First-principles data

Crystal; Space group; Theory; Result
CsHo(SeO4)2; P-3; DFT (r2SCAN); "EFG Vzz (Cs) 6.09 ×10²¹ V/m²; (Vxx − Vyy)/Vzz at the Cs site 0.00; modulus of the cesium nuclear quadrupole coupling e²Qq/h 0.505 MHz; maximum cesium nuclear quadrupole resonance (NQR) frequency 0.108 MHz; EFG Vzz (Se) -6.31 ×10²¹ V/m²; (Vxx − Vyy)/Vzz at the Se site 0.00"
Li2Ge2O5; Ccc2; DFT (r2SCAN); "EFG Vzz (Li) 0.084 ×10²¹ V/m²; (Vxx − Vyy)/Vzz at the Li site 0.57; modulus of the lithium nuclear quadrupole coupling e²Qq/h 0.081 MHz; maximum lithium nuclear quadrupole resonance (NQR) frequency 0.043 MHz; EFG Vzz (Ge) -9.43 ×10²¹ V/m²; (Vxx − Vyy)/Vzz at the Ge site 0.36"
V2Te3; R-3c; DFT (r2SCAN); "EFG Vzz (V) 1.50 ×10²¹ V/m²; (Vxx − Vyy)/Vzz at the V site 0.00; modulus of the vanadium nuclear quadrupole coupling e²Qq/h 1.88 MHz; maximum vanadium nuclear quadrupole resonance (NQR) frequency 0.404 MHz; EFG Vzz (Te) 6.47 ×10²¹ V/m²; (Vxx − Vyy)/Vzz at the Te site 0.81"
KTlTeF6; P-31c; DFT (r2SCAN); "EFG Vzz (Te) 2.50 ×10²¹ V/m²; (Vxx − Vyy)/Vzz at the Te site 0.00; EFG Vzz (F) 9.10 ×10²¹ V/m²; (Vxx − Vyy)/Vzz at the F site 0.10"
PbPaF6; Fm-3m; DFT (r2SCAN); "EFG Vzz (Pb) 0.00 ×10²¹ V/m²; EFG Vzz (Pa) 0.00 ×10²¹ V/m²; EFG Vzz (F) 4.29 ×10²¹ V/m²; (Vxx − Vyy)/Vzz at the F site 0.00"
Ca2ZnSb; Amm2; r2SCAN+rVV10; "EFG Vzz (Zn) 2.28 ×10²¹ V/m²; (Vxx − Vyy)/Vzz at the Zn site 0.63; modulus of the zinc nuclear quadrupole coupling e²Qq/h 6.74 MHz; maximum zinc nuclear quadrupole resonance (NQR) frequency 1.89 MHz; EFG Vzz (Sb) -9.88 ×10²¹ V/m²; (Vxx − Vyy)/Vzz at the Sb site 0.13"
NaFePO4; Pnma; r2SCAN+U; "EFG Vzz (Na) -0.94 ×10²¹ V/m²; (Vxx − Vyy)/Vzz at the Na site 0.97; modulus of the sodium nuclear quadrupole coupling e²Qq/h 2.36 MHz; maximum sodium nuclear quadrupole resonance (NQR) frequency 1.35 MHz; EFG Vzz (Fe) 12.2 ×10²¹ V/m²; (Vxx − Vyy)/Vzz at the Fe site 0.48"
Y6CP2Te3; C2/m; DFT (r2SCAN); "EFG Vzz (C) 0.16 ×10²¹ V/m²; (Vxx − Vyy)/Vzz at the C site 0.38; EFG Vzz (P) 0.16 ×10²¹ V/m²; (Vxx − Vyy)/Vzz at the P site 0.77"
La4InBiN; Cmcm; r2SCAN+rVV10; "EFG Vzz (In) -4.54 ×10²¹ V/m²; (Vxx − Vyy)/Vzz at the In site 0.17; modulus of the indium nuclear quadrupole coupling e²Qq/h 84.8 MHz; maximum indium nuclear quadrupole resonance (NQR) frequency 14.1 MHz; EFG Vzz (Bi) 11.3 ×10²¹ V/m²; (Vxx − Vyy)/Vzz at the Bi site 0.56"
LaPt4Zn; F-43m; DFT (r2SCAN); "EFG Vzz (La) 0.00 ×10²¹ V/m²; EFG Vzz (Zn) 0.00 ×10²¹ V/m²"
Ni6GaSn; P-6m2; DFT (r2SCAN); "EFG Vzz (Ga) -1.20 ×10²¹ V/m²; (Vxx − Vyy)/Vzz at the Ga site 0.23; modulus of the gallium nuclear quadrupole coupling e²Qq/h 4.96 MHz; maximum gallium nuclear quadrupole resonance (NQR) frequency 2.50 MHz; EFG Vzz (Sn) -1.10 ×10²¹ V/m²; (Vxx − Vyy)/Vzz at the Sn site 0.42"
BaMn3(BO3)4; R32; r2SCAN+U; "EFG Vzz (Ba) -10.4 ×10²¹ V/m²; (Vxx − Vyy)/Vzz at the Ba site 0.00; modulus of the barium nuclear quadrupole coupling e²Qq/h 59.4 MHz; maximum barium nuclear quadrupole resonance (NQR) frequency 29.7 MHz; EFG Vzz (Mn) -6.65 ×10²¹ V/m²; (Vxx − Vyy)/Vzz at the Mn site 0.04"
KNaTiF6; P312; DFT (r2SCAN); "EFG Vzz (F) 4.60 ×10²¹ V/m²; (Vxx − Vyy)/Vzz at the F site 0.11"
Tl2AgI3; R-3; r2SCAN+rVV10; "EFG Vzz (Tl) -5.09 ×10²¹ V/m²; (Vxx − Vyy)/Vzz at the Tl site 0.90"
CsK2AlF6; P21/c; DFT (r2SCAN); "EFG Vzz (Cs) -12.6 ×10²¹ V/m²; (Vxx − Vyy)/Vzz at the Cs site 0.94; modulus of the cesium nuclear quadrupole coupling e²Qq/h 1.04 MHz; maximum cesium nuclear quadrupole resonance (NQR) frequency 0.202 MHz; EFG Vzz (K) 2.17 ×10²¹ V/m²; (Vxx − Vyy)/Vzz at the K site 0.68"
Na2PbUF8; Pmmm; r2SCAN+U; "EFG Vzz (Na) 0.43 ×10²¹ V/m²; (Vxx − Vyy)/Vzz at the Na site 0.88; modulus of the sodium nuclear quadrupole coupling e²Qq/h 1.09 MHz; maximum sodium nuclear quadrupole resonance (NQR) frequency 0.611 MHz; EFG Vzz (Pb) -19.7 ×10²¹ V/m²; (Vxx − Vyy)/Vzz at the Pb site 0.88"
Y4Ta2Ge3C3; C2/c; DFT (r2SCAN); "EFG Vzz (Ta) 12.9 ×10²¹ V/m²; (Vxx − Vyy)/Vzz at the Ta site 0.21; modulus of the tantalum nuclear quadrupole coupling e²Qq/h 991 MHz; maximum tantalum nuclear quadrupole resonance (NQR) frequency 211 MHz"
AgAlMo2O8; C2/c; DFT (r2SCAN); "EFG Vzz (Ag) 4.81 ×10²¹ V/m²; (Vxx − Vyy)/Vzz at the Ag site 0.56; EFG Vzz (Al) 0.51 ×10²¹ V/m²; (Vxx − Vyy)/Vzz at the Al site 0.74; modulus of the aluminum nuclear quadrupole coupling e²Qq/h 1.80 MHz; maximum aluminum nuclear quadrupole resonance (NQR) frequency 0.498 MHz"
Sr5Al2Sn5; C2/m; DFT (r2SCAN); "EFG Vzz (Al) 1.42 ×10²¹ V/m²; (Vxx − Vyy)/Vzz at the Al site 0.52; modulus of the aluminum nuclear quadrupole coupling e²Qq/h 5.04 MHz; maximum aluminum nuclear quadrupole resonance (NQR) frequency 1.44 MHz"
Ba2ScPd3Sb4; P-4m2; r2SCAN+rVV10; "EFG Vzz (Ba) 3.39 ×10²¹ V/m²; (Vxx − Vyy)/Vzz at the Ba site 0.04; modulus of the barium nuclear quadrupole coupling e²Qq/h 19.3 MHz; maximum barium nuclear quadrupole resonance (NQR) frequency 9.68 MHz; EFG Vzz (Sc) 0.91 ×10²¹ V/m²; (Vxx − Vyy)/Vzz at the Sc site 0.00"
Ba2Cu2P2Te2O13; C2/c; r2SCAN+U; "EFG Vzz (Te) -49.2 ×10²¹ V/m²; (Vxx − Vyy)/Vzz at the Te site 0.53"
UC10O2N2H10Cl4; P-1; r2SCAN+rVV10; "EFG Vzz (O) 0.48 ×10²¹ V/m²; (Vxx − Vyy)/Vzz at the O site 0.75; modulus of the oxygen nuclear quadrupole coupling e²Qq/h 0.298 MHz; maximum oxygen nuclear quadrupole resonance (NQR) frequency 0.082 MHz"
CaY2Sb2; P4/mbm; r2SCAN+rVV10; "EFG Vzz (Ca) -1.01 ×10²¹ V/m²; (Vxx − Vyy)/Vzz at the Ca site 0.00; modulus of the calcium nuclear quadrupole coupling e²Qq/h 0.997 MHz; maximum calcium nuclear quadrupole resonance (NQR) frequency 0.214 MHz; EFG Vzz (Y) -3.88 ×10²¹ V/m²; (Vxx − Vyy)/Vzz at the Y site 1"
AgPd2S3; P-3m1; DFT (r2SCAN); "EFG Vzz (Ag) -2.39 ×10²¹ V/m²; (Vxx − Vyy)/Vzz at the Ag site 0.00; EFG Vzz (S) 4.85 ×10²¹ V/m²; (Vxx − Vyy)/Vzz at the S site 0.99; modulus of the sulfur nuclear quadrupole coupling e²Qq/h 8.14 MHz; maximum sulfur nuclear quadrupole resonance (NQR) frequency 4.69 MHz"
HfZr2TiO; P4/mmm; DFT (r2SCAN); "EFG Vzz (O) -0.87 ×10²¹ V/m²; (Vxx − Vyy)/Vzz at the O site 0.00; modulus of the oxygen nuclear quadrupole coupling e²Qq/h 0.541 MHz; maximum oxygen nuclear quadrupole resonance (NQR) frequency 0.162 MHz"
LiSbBr4; P2/m; r2SCAN+rVV10; "EFG Vzz (Li) 0.069 ×10²¹ V/m²; (Vxx − Vyy)/Vzz at the Li site 0.24; modulus of the lithium nuclear quadrupole coupling e²Qq/h 0.067 MHz; maximum lithium nuclear quadrupole resonance (NQR) frequency 0.034 MHz; EFG Vzz (Sb) -10.6 ×10²¹ V/m²; (Vxx − Vyy)/Vzz at the Sb site 0.15"
La2NiPdGe2; P-6m2; DFT (r2SCAN); "EFG Vzz (La) -7.39 ×10²¹ V/m²; (Vxx − Vyy)/Vzz at the La site 0.00; modulus of the lanthanum nuclear quadrupole coupling e²Qq/h 36.8 MHz; maximum lanthanum nuclear quadrupole resonance (NQR) frequency 7.89 MHz; EFG Vzz (Ni) 3.22 ×10²¹ V/m²; (Vxx − Vyy)/Vzz at the Ni site 0.00"
CaRhAl; Pnma; DFT (r2SCAN); "EFG Vzz (Al) -0.61 ×10²¹ V/m²; (Vxx − Vyy)/Vzz at the Al site 0.27; modulus of the aluminum nuclear quadrupole coupling e²Qq/h 2.17 MHz; maximum aluminum nuclear quadrupole resonance (NQR) frequency 0.642 MHz"
Gd3Au7Sn3; P63/m; DFT (r2SCAN); "EFG Vzz (Gd) -10.2 ×10²¹ V/m²; (Vxx − Vyy)/Vzz at the Gd site 0.32; modulus of the gadolinium nuclear quadrupole coupling e²Qq/h 314 MHz; maximum gadolinium nuclear quadrupole resonance (NQR) frequency 160 MHz"
Bi3CrO7; C2221; r2SCAN+U; "EFG Vzz (Cr) 1.44 ×10²¹ V/m²; (Vxx − Vyy)/Vzz at the Cr site 0.41; modulus of the chromium nuclear quadrupole coupling e²Qq/h 5.24 MHz; maximum chromium nuclear quadrupole resonance (NQR) frequency 2.69 MHz"
SrPbBr2F2; P4mm; DFT (r2SCAN); "EFG Vzz (F) 1.75 ×10²¹ V/m²; (Vxx − Vyy)/Vzz at the F site 0.69"
Li2Lu3Ge3; Cmcm; DFT (r2SCAN); "EFG Vzz (Li) -0.05 ×10²¹ V/m²; (Vxx − Vyy)/Vzz at the Li site 0.87; modulus of the lithium nuclear quadrupole coupling e²Qq/h 0.047 MHz; maximum lithium nuclear quadrupole resonance (NQR) frequency 0.026 MHz"